First-principles data

Pb3P4O13 in P-1 was studied in r2SCAN + spin-orbit coupling, where its spin-splitting energy ΔE (VB) equals 0.00 meV, its α (VB spin splitting) equals 0.00 eV Å, its CB spin splitting equals 0.00 meV and its spin-splitting coefficient αCB equals 0.00 eV Å. Within r2SCAN + spin-orbit coupling, tetragonal AgBiCr2O8 in I-4 is found to have a spin-splitting energy ΔE (VB) of 96 meV and a CB spin splitting of 65 meV. Within r2SCAN + spin-orbit coupling, tetragonal Hg2SnSe4 in I-42m is found to have a spin-splitting energy ΔE (VB) of 0.00 meV, an α (VB spin splitting) of 0.05 eV Å, a CB spin splitting of 0.00 meV and a spin-splitting coefficient αCB of 0.10 eV Å. Within r2SCAN + spin-orbit coupling, monoclinic C7H13Cl3HgN2 in Cc is found to have a spin-splitting energy ΔE (VB) of 16 meV, an α (VB spin splitting) of 0.06 eV Å and a CB spin splitting of 0.00 meV. Within r2SCAN + spin-orbit coupling, monoclinic C4H6O2N2 in Pc is found to have a spin-splitting energy ΔE (VB) of 0.00 meV and a CB spin splitting of 1 meV. Within r2SCAN + spin-orbit coupling, tetragonal LuAgS2 in I4_1/amd is found to have a spin-splitting energy ΔE (VB) of 0.00 meV, an α (VB spin splitting) of 0.00 eV Å, a CB spin splitting of 0.00 meV and a spin-splitting coefficient αCB of 0.00 eV Å. tetragonal Nb4Co5Bi5 in I-4 was studied in r2SCAN + spin-orbit coupling, where its spin-splitting energy ΔE (VB) equals 22 meV, its α (VB spin splitting) equals 0.18 eV Å, its CB spin splitting equals 6 meV and its spin-splitting coefficient αCB equals 0.16 eV Å. Within r2SCAN + spin-orbit coupling, BaSn2O3 in C2/c is found to have a spin-splitting energy ΔE (VB) of 0.00 meV, an α (VB spin splitting) of 0.00 eV Å, a CB spin splitting of 0.00 meV and a spin-splitting coefficient αCB of 0.00 eV Å. monoclinic BaAlSbSe4 in P2_1/m was studied in r2SCAN + spin-orbit coupling, where its spin-splitting energy ΔE (VB) equals 0.00 meV, its α (VB spin splitting) equals 0.00 eV Å, its CB spin splitting equals 0.00 meV and its spin-splitting coefficient αCB equals 0.00 eV Å. orthorhombic ZnBeTe2 in Pmc2_1 was studied in r2SCAN + spin-orbit coupling, where its spin-splitting energy ΔE (VB) equals 0.00 meV, its α (VB spin splitting) equals 0.15 eV Å, its CB spin splitting equals 0.00 meV and its spin-splitting coefficient αCB equals 0.24 eV Å. Within r2SCAN + spin-orbit coupling, orthorhombic KAgCO3 in Ibca is found to have a spin-splitting energy ΔE (VB) of 0.00 meV, an α (VB spin splitting) of 0.00 eV Å, a CB spin splitting of 0.00 meV and a spin-splitting coefficient αCB of 0.00 eV Å. RbK3Cl4 in Pm-3m was studied in r2SCAN + spin-orbit coupling, where its spin-splitting energy ΔE (VB) equals 0.00 meV, its α (VB spin splitting) equals 0.00 eV Å, its CB spin splitting equals 0.00 meV and its spin-splitting coefficient αCB equals 0.00 eV Å. Within r2SCAN + spin-orbit coupling, triclinic AgGaI3Br in P1 is found to have a spin-splitting energy ΔE (VB) of 7 meV, an α (VB spin splitting) of 0.19 eV Å, a CB spin splitting of 15 meV and a spin-splitting coefficient αCB of 0.20 eV Å. CsKMgF4 in I4mm was studied in r2SCAN + spin-orbit coupling, where its spin-splitting energy ΔE (VB) equals 0.00 meV, its CB spin splitting equals 0.00 meV and its spin-splitting coefficient αCB equals 0.07 eV Å. Within r2SCAN + spin-orbit coupling, orthorhombic Li7H5O in Cmcm is found to have a spin-splitting energy ΔE (VB) of 0.00 meV, an α (VB spin splitting) of 0.00 eV Å, a CB spin splitting of 0.00 meV and a spin-splitting coefficient αCB of 0.00 eV Å. monoclinic Na2Si3O7 in C2/c was studied in r2SCAN + spin-orbit coupling, where its spin-splitting energy ΔE (VB) equals 0.00 meV, its α (VB spin splitting) equals 0.00 eV Å, its CB spin splitting equals 0.00 meV and its spin-splitting coefficient αCB equals 0.00 eV Å. Pb3Zr2TiO9 in Cm was studied in r2SCAN + spin-orbit coupling, where its spin-splitting energy ΔE (VB) equals 13 meV, its α (VB spin splitting) equals 0.39 eV Å, its CB spin splitting equals 10 meV and its spin-splitting coefficient αCB equals 0.22 eV Å. Y2Mo4O15 in P21/c was studied in r2SCAN + spin-orbit coupling, where its spin-splitting energy ΔE (VB) equals 0.00 meV, its α (VB spin splitting) equals 0.00 eV Å, its CB spin splitting equals 0.00 meV and its spin-splitting coefficient αCB equals 0.00 eV Å. Within r2SCAN + spin-orbit coupling, triclinic C12H12I3N2Sb in P-1 is found to have a spin-splitting energy ΔE (VB) of 0.00 meV, an α (VB spin splitting) of 0.00 eV Å, a CB spin splitting of 0.00 meV and a spin-splitting coefficient αCB of 0.00 eV Å. MgNiO3 in R-3 was studied in r2SCAN + spin-orbit coupling, where its spin-splitting energy ΔE (VB) equals 0.00 meV, its α (VB spin splitting) equals 0.00 eV Å, its CB spin splitting equals 0.00 meV and its spin-splitting coefficient αCB equals 0.00 eV Å.